First-principles data

r²SCAN with HSE06 band edges predicts that the point defect Li_Sr in SrZrF6 (Cmme) has a ZPL (e⁻ capture at q = 0) of 7.74 eV, a reorganisation energy λ for electron capture by a centre of charge 0 of 3.32 eV, a peak emission energy Eem for electron capture at charge 0 (if radiative) of 4.43 eV and a PL band width W(300 K) for electron capture by the 0 state of 1.10 eV. r²SCAN predicts that RbPdH (Cmcm) has a size of the H NMR quadrupolar coupling CQ of 0.042 MHz and a maximum hydrogen nuclear quadrupole resonance (NQR) frequency of 0.039 MHz. r²SCAN predicts that CsPO2F2 (Pnma) has an rms displacement of O along the a axis at 298 K of 0.236 Å, a √⟨u_b²⟩ of O at 298 K of 0.160 Å, an O c-axis RMS displacement at 298 K of 0.223 Å, an rms displacement of F along the a axis at 298 K of 0.270 Å, a √⟨u_b²⟩ of F at 298 K of 0.281 Å and a F c-axis RMS displacement at 298 K of 0.259 Å. r²SCAN predicts that MgCd3S2Se2 (R3m) has a frequency of the lowest Γ-point optical mode (negative values denote imaginary frequencies) of 50.83 cm⁻¹.